DFT results

With r2SCAN meta-GGA, we obtain for BaHCl$_{2}$ [P2/m] a static permittivity of 7.7.

With r2SCAN meta-GGA, we obtain for Na$_{2}$Mg(SeO$_{4}$)$_{2}$·2H$_{2}$O [P$\bar{1}$] a static permittivity of 6.9.

Calculations on LiNbO3-type zinc metatitanate [R3c] with r2SCAN meta-GGA yield a static permittivity of 33.6. Measurements on ZnTiO3 (R-3) find a static permittivity of 19 (ceramic, at 10 GHz).

With r2SCAN meta-GGA, we obtain for SrMg$_{2}$O$_{3}$ [Immm] a static permittivity of 14.1.

Calculations on YWN$_{3}$ [Ama2] with r2SCAN meta-GGA yield a static permittivity of 20.5.

Calculations on Ga$_{2}$Al$_{2}$Sb$_{2}$O$_{9}$ [Pbam] with r2SCAN meta-GGA yield a static permittivity of 13.9.

Calculations on CuInSO [C2/m] with DFT (PBEsol) (remark: doubtful) yield a static permittivity of 11.1.

Calculations on BaCu$_{2}$Te$_{2}$ [Pnma] with r2SCAN and r2SCAN+rVV10 yield a static permittivity of 16.2.

With r2SCAN+rVV10 and PBEsol+U, we obtain for CrSiTe$_{3}$ (chromium silicon telluride) [R$\bar{3}$] a static permittivity of 16.2.

With r2SCAN meta-GGA, we obtain for RbMgH$_{2}$F [P4/mmm] (under uniaxial strain of +2.25% in the [110] direction) a static permittivity of 8.6.

Calculations on Al$_{2}$MoF$_{9}$ [P$\bar{3}$m1] with r2SCAN+U and HSE06 yield a static permittivity of 4.5.

Calculations on EuIBr [Pnma] with r2SCAN+rVV10 and HSE06 yield a static permittivity of 10.2.